Q: What does DFT (r2SCAN) give for Fe2LiN2 (P-4m2)?
A: The magnetic moment per formula unit is 0.00 μB.

Q: What does DFT (r2SCAN) give for CoFe2Pd (P2/m) (remark: another spin order may be lower)?
A: The net magnetic moment is 8.11 μB per formula unit.

Task: estimate the TASK result for FeMoO4Cl (P4/nmm) (remark: not the ground state).
Answer: net moment 5.00 μB/formula unit

Task: estimate the DFT (PBEsol) result for CdFeIr2 (Fm-3m) (remark: another spin order may be lower).
Answer: magnetic moment per formula unit 4.23 μB

Task: estimate the DFT (r2SCAN) result for Am2Ba4In2O11 (Amm2).
Answer: net moment per formula unit 0.00 μB

Task: estimate the DFT (r2SCAN) result for CoO6PbRu (P312).
Answer: total magnetic moment per formula unit 1.18 μB

Q: What does DFT (r2SCAN) give for Mg2O4V (Imma)?
A: The magnetic moment per formula unit is 0.00 μB.

Q: What does DFT-LDA give for Ag2FeNi3O8 (R-3m) (remark: another spin order may be lower)?
A: The magnetic moment is 0.52 μB per formula unit.

Task: estimate the DFT-LDA result for Co4RhRu (C2/m) (remark: another spin order may be lower).
Answer: net moment per formula unit 7.37 μB

Task: estimate the DFT (PBEsol) result for Cl6Li2Os (R-3) (remark: another spin order may be lower).
Answer: magnetic moment 2.00 μB/formula unit

Task: estimate the DFT (r2SCAN) result for MgN4O3Sc6 (R3).
Answer: magnetic moment 0.00 μB per formula unit

Task: estimate the r2SCAN+rVV10 result for PH4Br (phosphonium bromide) (P4/nmm).
Answer: total spin moment 0.00 μB per formula unit

Task: estimate the DFT (r2SCAN) result for Cu3NbSe2S2 (Cmm2).
Answer: net moment per formula unit 0.00 μB

Q: What does DFT (PBE) give for SiV (F-43m) (remark: another spin order may be lower)?
A: The total magnetic moment is 0.65 μB per formula unit.

Task: estimate the r2SCAN+D4 result for Nb2Te (P4/nmm).
Answer: magnetic moment 0.00 μB/formula unit

Task: estimate the r2SCAN+U result for FeGaAlRhO6 (Cm).
Answer: magnetic moment per formula unit 0.00 μB

Task: estimate the r2SCAN+rVV10 result for Nb6Se8Tl (P-3).
Answer: magnetic moment per formula unit 0.00 μB

Q: What does vdW-DF-cx give for CuI (copper(I) iodide) (P4/nmm)?
A: The net magnetic moment is 0.00 μB/formula unit.

Q: What does DFT (r2SCAN) give for In2Sc5Si (I4/mcm) (remark: the magnetic order is undecided)?
A: The magnetic moment per formula unit is 0.62 μB.

Task: estimate the DFT (r2SCAN) result for MgGeN2 (magnesium germanium nitride) (I-42d).
Answer: total magnetization per formula unit 0.00 μ_B

Q: What does r2SCAN+rVV10 give for HNa2SbSr (P4/mbm)?
A: The total magnetic moment per formula unit is 0.00 μB.

Task: estimate the DFT (r2SCAN) result for AlCo3Mn2 (Cmmm).
Answer: net magnetic moment 8.08 μB/formula unit

Task: estimate the DFT (r2SCAN) result for N4TiZr2 (Pnma).
Answer: net moment per formula unit 0.00 μB

Q: What does PBEsol+SOC give for Ag2MnSnS4 (I-42m)?
A: The total magnetic moment per formula unit is 0.00 μB.